DFT results

Formula  Symmetry  Theory  Remark  Result
CuGa2Pd  #123  rMS-RPBEl  doubtful: it relaxed to a cell whose proportions differ from the given one's by over 8%  conventional cell volume 56.03 Å³; number of formula units Z 1
CGe5Si2  #156  DFT-PBEsol  -  conventional cell volume (Z = 1) 154.1 Å³
Ta2NbVO10  Pmm2  PET-OMat-S+D3(BJ) (machine-learned potential)  -  conventional cell volume 172.4 Å³; number of atoms in the cell 14
Rh2Sn4Y  #62  DFT-r2SCAN  -  conventional cell volume (Z = 4) 586.6 Å³
YCoS3  Pm-3m  DFT-PBEsol  -  conventional cell volume (5 atoms) 85.46 Å³
CaN2Zr  #74  DFT-r2SCAN  -  conventional cell volume 419.6 Å³; number of formula units Z 8; volume per atom 13.11 Å³
Bi3SbTe6  Pm  r2SCAN+D3(BJ)  -  conventional cell volume 344.6 Å³; number of formula units Z 1
Ba2PdAg  P4/mmm  DFT-r2SCAN  -  conventional cell volume 124.7 Å³; number of atoms in the cell 4
CuGa3As2Te2  P-4m2  HSE06+D3  -  conventional cell volume 192.6 Å³; number of formula units Z 1
Tl  P63/mmc  DFT-PBE  -  conventional cell volume 62.78 Å³; number of atoms in the cell 2; volume per atom 31.39 Å³
Rh2Zn3  #83  DFT-r2SCAN  -  conventional cell volume (10 atoms) 134.6 Å³
CoNiGe2  P4/mmm  PET-OMat-S (machine-learned potential)  -  conventional cell volume (Z = 1) 51.27 Å³
LaAgOS  Cmme  DFT-r2SCAN  -  conventional cell volume 315.5 Å³; number of formula units Z 4
4H-Cu  P63/mmc  EAM (force field)  -  conventional cell volume 47.60 Å³; number of atoms in the cell 4
Au5Ti  #65  DFT-HSE06  -  conventional cell volume (Z = 2) 208.8 Å³
O3SnZn  #160  PBE+D3(BJ)  -  conventional cell volume (hexagonal axes, 15 atoms) 181.3 Å³